orthorhombic CuF<sub>2</sub> (Pbca) was studied in r2SCAN meta-GGA, where its hole eff. mass (c direction) equals 3.8 m0, its m<sub>h</sub>* (∥ a) equals 6.0 m0 and its b-axis hole mass m<sub>h</sub>,b equals 6.3 m0.
monoclinic Ba<sub>3</sub>MoO<sub>6</sub> (C2/m) (+1% biaxial strain in the (010) plane) was studied in GGA-PBEsol, where its E<sub>strained</sub> − E<sub>unstrained</sub> equals 1.631 meV/atom and its average in-plane normal stress (+ tensile, − compressive) equals 1.559 GPa.
Ti8Nb2Rh (C2/m) was studied in r2SCAN meta-GGA, where its elastic stiffness constant C<sub>11</sub> equals 194 GPa, its elastic stiffness constant C<sub>12</sub> equals 106 GPa, its elastic stiffness constant C<sub>13</sub> equals 88.5 GPa, its elastic stiffness constant C<sub>22</sub> equals 192 GPa, its elastic stiffness constant C<sub>23</sub> equals 99.6 GPa and its elastic stiffness constant C<sub>33</sub> equals 191 GPa.
LaZn3As3 (Ama2) was studied in r2SCAN meta-GGA, where its band center ε_4s − E<sub>VBM</sub> of occupied As states equals -10.96 eV, its per-atom electron population of the occupied As(4p) states equals 4.4 and its band center ε_4p − E<sub>VBM</sub> of occupied As states equals -2.72 eV.
Within HSE06 hybrid DFT, Bi2MoO6 (Cmce) is found to have a calculated direct band gap of 1.18 eV, a calculated E<sub>g</sub> (with SOC) of 1.02 eV and a calculated E<sub>g</sub>^dir (with SOC) of 1.24 eV. Experiment gives Bi2MoO6 (Pca21) an optical gap of 2.66 eV (powder, diffuse reflectance Tauc plot).
Within r²SCAN+rVV10, AlNb4Te4Se4 (F-43m) is found to have an EFG V<sub>zz</sub> (Al) of -0.56 ×10²¹ V/m², an EFG asymmetry parameter η at the Al site of 0.00, a magnitude of the Al quadrupole coupling constant of 1.97 MHz, an Al NQR frequency ν<sub>NQR</sub> (highest line) of 0.590 MHz, an EFG V<sub>zz</sub> (Nb) of -3.76 ×10²¹ V/m² and an EFG asymmetry parameter η at the Nb site of 0.41.
rhombohedral Sr<sub>2</sub>Au<sub>3</sub>Ge (R-3m) was studied in HSE06 hybrid DFT, where its lowest optical-branch frequency at the BZ center (negative for an imaginary mode) equals 31.62 1/cm.
Within HSE06 hybrid DFT, orthorhombic TlMnZrS<sub>3</sub> (Cmcm) is found to have a calculated energy gap of 0.00 eV.
Within r2SCAN meta-GGA, Mg2Zn3Al (R-3m) is found to have a (ρλ)_max (worst transport axis) of 11.0 ×10⁻¹⁶ Ω m².
hexagonal ScZr<sub>3</sub> (P6<sub>3</sub>/mmc) was studied in r2SCAN meta-GGA, where its EFG V<sub>zz</sub> (Sc) equals 1.78 ×10²¹ V/m², its EFG asymmetry parameter η at the Sc site equals 0.00, its magnitude of the Sc quadrupole coupling constant equals 9.49 MHz, its Sc NQR frequency ν<sub>NQR</sub> (highest line) equals 2.03 MHz, its EFG V<sub>zz</sub> (Zr) equals 5.51 ×10²¹ V/m² and its EFG asymmetry parameter η at the Zr site equals 0.44.
Within HSE06 hybrid DFT, trigonal PON (P3<sub>2</sub>) is found to have a calculated energy gap of 7.17 eV.
Nb6C3N (R3) was studied in PBEsol+DMFT, where its maximum dynamically screened moment of a d shell in the paramagnetic state equals 0.088 μ_B, its largest instantaneous d-electron local moment equals 1.679 μ_B and its quasiparticle mass renormalisation equals 1.083.
orthorhombic SrZrO<sub>3</sub> (Pnma) was studied in HSE06 hybrid DFT, where its calculated energy gap equals 5.32 eV.
The (110) facet of tetragonal Sc<sub>2</sub>RuSn (P4/mmm) (9.1 Å film) was studied in GGA-PBEsol, where its surface energy equals 1.51 J m⁻².
orthorhombic BaPtGaSn<sub>2</sub> (Fmm2) was studied in HSE12s, where its average volume per atom equals 25.1 Å3/atom.
Within r²SCAN+rVV10, orthorhombic KTlCu<sub>2</sub>Br<sub>4</sub> (I222) is found to have a distance between the nearest copper and bromine atoms of 2.26 Å, a distance between the nearest potassium and bromine atoms of 3.26 Å and a distance between the nearest thallium and bromine atoms of 3.30 Å.
Within r2SCAN meta-GGA, tetragonal Ca<sub>3</sub>Ag<sub>2</sub>Ga (P4/mmm) (+2% biaxial strain in the (100) plane, other dimensions held) is found to have a D(E) averaged from about 0.2 eV below to about 0.2 eV above E<sub>F</sub> of 0.572 states/eV per atom, an E<sub>strained</sub> − E<sub>unstrained</sub> of 5.965 meV/atom and an average in-plane normal stress (+ tensile, − compressive) of 1.850 GPa.
tetragonal V<sub>2</sub>O<sub>5</sub> (P4mm) was studied in r²SCAN+rVV10 (remark: no self-trapped carrier was found), where its electron self-trapping energy equals 0.00 eV.
amorphous (Ga<sub>2</sub>O<sub>3</sub>)<sub>0.342</sub>(SiO<sub>2</sub>)<sub>0.389</sub>(WO<sub>3</sub>)<sub>0.268</sub> was studied in r²SCAN+rVV10 (remark: a learned potential made the glass), where its harmonic c<sub>V</sub> at 100 K equals 0.194 kJ/(kg K), its harmonic c<sub>V</sub> at 150 K equals 0.283 kJ/(kg K), its harmonic c<sub>V</sub> at 200 K equals 0.353 kJ/(kg K), its harmonic c<sub>V</sub> at 250 K equals 0.408 kJ/(kg K), its harmonic c<sub>V</sub> at 300 K equals 0.452 kJ/(kg K) and its harmonic c<sub>V</sub> at 400 K equals 0.515 kJ/(kg K).
RhIn on diamond(001) was studied in r2SCAN meta-GGA, where its interface energy equals 4.49 J m⁻².
monoclinic PdCo<sub>6</sub> (C2/m) was studied in r2SCAN meta-GGA, where its D(E) averaged from about 0.2 eV below to about 0.2 eV above E<sub>F</sub> equals 0.797 states/eV per atom, its near-E<sub>F</sub> spin polarization equals -66.02 % and its maximum local spin moment equals 1.899 μ_B.
Within r2SCAN meta-GGA, tetragonal Sc<sub>4</sub>Rh<sub>5</sub>Al (P4/mmm) is found to have a Sc 3d projected DOS at the Fermi level (states/eV per Sc atom) of 0.16, a Rh 4d projected DOS at the Fermi level (states/eV per Rh atom) of 0.22 and an Al 3p projected DOS at the Fermi level (states/eV per Al atom) of 0.22.
Within r²SCAN shifted to the HSE06 gap, tetragonal Na<sub>4</sub>NpS<sub>5</sub> (I4/m) is found to have a long-wavelength index of refraction of 2.51, an ε<sub>∞</sub> of 6.30, an optical constant n at 589 nm of 2.67, a zero-frequency electronic birefringence Δn(0) of 0.032, an optical anisotropy Δn (589 nm) of 0.082 and a photon energy hν at the 1 per micron onset of direct absorption of 1.77 eV.
The (010) facet of monoclinic NiC<sub>2</sub>O<sub>4</sub> (P2<sub>1</sub>/c) (terminated by 2 O over C) was studied in r²SCAN+U, where its magnetic moment within the atomic spheres of the uppermost Ni atoms equals 1.69 μ_B.